Calculations on vanadium interstitial migration in ZnTe (space group F4̄3m) (zinc-blende, 2+ charge state, unpaired electrons: 3) with DFT-HSE06 (remark: The search reached its limit of time before it had tried every likely hop, so a lower path is likelier than usual) yield an energy barrier for three-dimensional migration of 1.46 eV.

Calculations on vacancy-mediated copper self-diffusion in GaInCu₂S₄ (space group I4̄) (ion charge: 1, path: the easiest) with r2SCAN on a learned potential's paths yield a migration barrier of 1.09 eV.

Calculations on tin interstitial migration in ZnO (space group P6₃mc) (wurtzite, 4+ charge state) with DFT-HSE06 (remark: r2SCAN's barrier changed by +0.32 eV from the smaller supercell to the larger, so it may not be converged in the cell's size; In r2SCAN another form that isn't compact lies up to 0.3 eV below the one that the barrier counts from) yield a migration barrier in the (0 0 1) plane of 1.74 eV.

With RPA+ on r2SCAN's orbitals, we obtain for nitrogen interstitial migration in ZrO₂ (monoclinic, 3+ charge state) (remark: this method missed its lab check) a migration barrier in the (1 0 0) plane of 1.80 eV.

With DFT-r2SCAN, we obtain for migration of the Al_Ga–V_Ga pair in Ga₂O₃ (β-phase, 3- charge state) (remark: r2SCAN's barrier changed by -0.31 eV from the smaller supercell to the larger, so it may not be converged in the cell's size; this method missed its lab check) a migration barrier along [0 1 0] of 2.20 eV.

With DFT-r2SCAN, we obtain for Na migration by the interstitial mechanism in GeO2 (space group P3121) (α-quartz, charge +1) (remark: 1 of the search's elastic bands or relaxations gave no result, which could hide a lower path) a migration barrier along [0 0 1] of 0.09 eV and a three-dimensional diffusion barrier (upper limit) of 1.31 eV.

With DFT-HSE06, we obtain for tin interstitial migration in GaN (wurtzite, 2+ charge state) (remark: this method missed its lab check) a migration barrier in the (0 0 1) plane of 1.35 eV.

Calculations on Cu migration by the interstitial mechanism in SiC (4H, charge +1) with DFT-HSE06 (remark: this method missed its lab check) yield a migration barrier in all three dimensions of 1.64 eV.

With DFT-HSE06, we obtain for gold interstitial migration in TiO₂ (space group P4₂/mnm) (rutile, 1+ charge state) a migration barrier along [0 0 1] of 0.74 eV.

Calculations on palladium interstitial migration in HfO₂ (space group P2₁/c) (monoclinic, neutral charge state) with DFT-r2SCAN yield a migration barrier in the (1 0 0) plane of 2.50 eV and a three-dimensional diffusion barrier (upper limit) of 2.83 eV.

Calculations on nitrogen interstitial migration in GaSb (zinc-blende, neutral charge state, unpaired electrons: 1) with CCSD(T) embedded in RPA+ (remark: The search reached its limit of time before it had tried every likely hop, so a lower path is likelier than usual; The final single points moved r2SCAN's barrier by +0.23 eV, so it depends on the k-points, or on which electronic state a run finds; The program warned of lost_moment; The region's orbitals weren't clearly set apart from the rest in both structures, so the two regions may not be alike; The program warned of embedding_orbital_count_uncertain and lost_moment) yield a migration barrier in all three dimensions of 0.68 eV.

Calculations on chromium interstitial migration in AlAs (zinc-blende, 1+ charge state, unpaired electrons: 5) with DFT-HSE06 yield a migration barrier in all three dimensions of 0.71 eV.

Calculations on ruthenium interstitial migration in MoS₂ (bulk 2H, neutral charge state) with RPA+ on HSE06's orbitals (remark: At the highest saddle the closed shell isn't the lowest electronic state; If the spin changes on the way, to 2 unpaired electrons, the barrier in r2SCAN could be as low as 0.87 eV; If the spin changes on the way, to 2 unpaired electrons, the barrier in HSE06 could be as low as 0.78 eV; The program warned of gap_may_close; this method missed its lab check) yield a migration barrier in the (0 0 1) plane of 1.11 eV.

With DFT-HSE06, we obtain for vacancy-mediated oxygen self-diffusion in Al₂O₃ (θ-phase, 2+ charge state) (remark: not checked against measurements) an E_m (shortest jump, 2.54 Å) of 1.80 eV.

Calculations on vacancy-mediated barium self-diffusion in BaF₂ (fluorite-type, 2- charge state) with DFT-HSE06 (remark: not checked against measurements) yield an E_m (shortest jump, 4.38 Å) of 2.02 eV.

With DFT-r2SCAN, we obtain for O migration by the vacancy mechanism in SrTiO3 (tetragonal, charge +2) (remark: not checked against measurements) an E_m (shortest jump, 2.77 Å) of 0.53 eV.

Calculations on Ir migration by the vacancy mechanism in CoIr7 (space group Fm-3m) (path: the easiest) with r2SCAN on a learned potential's paths yield a migration barrier of 2.52 eV.

Calculations on nickel interstitial migration in ZrSiO₄ (zircon-type, 2+ charge state, unpaired electrons: 2) with DFT-r2SCAN (remark: this method missed its lab check) yield a migration barrier along [0 0 1] of 0.79 eV.

Calculations on argon interstitial migration in SiGe (space group F4̄3m) (ordered zinc-blende, neutral charge state) with DFT-r2SCAN yield an energy barrier for three-dimensional migration of 1.36 eV.

With r2SCAN on a learned potential's paths, we obtain for lead interstitial migration in TiZrPb₂O₆ (space group I4mm) (ion charge: 2, path: the easiest) a migration barrier of 0.02 eV.

With DFT-r2SCAN, we obtain for migration of the Si_Sn–V_Sn pair in SnO₂ (rutile, 4- charge state) (remark: this method missed its lab check) a migration barrier along [0 0 1] of 2.14 eV.

With DFT-r2SCAN, we obtain for migration of the O_F–V_F pair in YF₃ (orthorhombic, neutral charge state) (remark: this method missed its lab check) a migration barrier in all three dimensions of 0.49 eV.

With HSE06 on a learned potential's paths, we obtain for aluminum interstitial migration in Al₅C₃N (space group P6₃mc) (ion charge: 3, path: the easiest) a migration barrier of 0.77 eV.

With DFT-r2SCAN, we obtain for manganese interstitial migration in GaAs (space group F4̄3m) (zinc-blende, 2+ charge state, unpaired electrons: 5) an energy barrier for three-dimensional migration of 0.70 eV.